First-principles data

[r2SCAN+U and HSE06] SrCoRuO₆ [P312, no. 149]: largest ω_LO among the polar modes = 709 cm-1
[r2SCAN] TiGeO₄ [I-4m2, no. 119]: largest ω_LO among the polar modes = 846 cm-1